Computed values

Formula & Space group & Functional & Result \\
\hline
monoclinic RuSeTe & P2₁/c & HSE06 & conventional cell volume 243.4 Å³; number of formula units Z 4 \\
orthorhombic SnGe₂ & Pnnm & HSE12s & volume of the conventional unit cell (6 atoms) 139.7 Å³; volume per atom 23.29 Å³ \\
rhombohedral Cd₃Hg₂Te₅ & R3m & PBEsol & unit-cell volume (hexagonal axes) 1029 Å³; number of formula units Z 3 \\
Be2PN3 & Cmc21 & HSE06 & cell volume V 186.0 Å³; number of atoms in the cell 24 \\
orthorhombic Cu₃Se₄ & Amm2 & r²SCAN+rVV10 & cell volume V 282.9 Å³; number of formula units Z 2 \\
monoclinic InGa₂PAs₂ & Cm & r²SCAN & unit-cell volume (Z = 2) 283.5 Å³; volume per atom 23.62 Å³ \\
vacancy-ordered double perovskite Cs₂PtCl₆ & - & PBEsol & cell volume (36 atoms) 1063 Å³; volume per atom 29.54 Å³ \\
trigonal Hf₆In₂N & P3̄m1 & PBEsol & unit cell volume (9 atoms) 170.7 Å³ \\
orthorhombic Mg₂ZnTe₃ & Cmc2₁ & r²SCAN+rVV10 & conventional cell volume (Z = 4) 758.6 Å³ \\
tetragonal Cu₂ZnZrSe₄ & I4̄2m & PBEsol & conventional cell volume (16 atoms) 360.9 Å³ \\
tetragonal ZrNiCuSi₂ & I4̄m2 & PBEsol & cell volume 136.8 Å³; number of formula units Z 2; volume per atom 13.68 Å³ \\
trigonal Ge₂Ga₂Te₅ & P3̄m1 & rev-vdW-DF2 & cell volume V 244.4 Å³; number of formula units Z 1; volume per atom 27.16 Å³ \\